With SCAN, we obtain for orthorhombic OsSe2 (Pnnm) a theoretical bandgap of 0.61 eV. With GGA-PBEsol, we obtain for trigonal CHfNTa (P3m1) a theoretical bandgap of 0.00 eV. Calculations on As8O13 (R3m) with HSE06 yield a theoretical bandgap of 5.28 eV. With GGA-PBE, we obtain for a-type KCuF3 (I4/mcm) a theoretical bandgap of 0.48 eV.